Simulation summary

KSr2Ca2Pt4Zn2P6 (P-3m1) was studied in r2SCAN, where its intermediate-to-minimum plasma frequency ratio equals 18.8.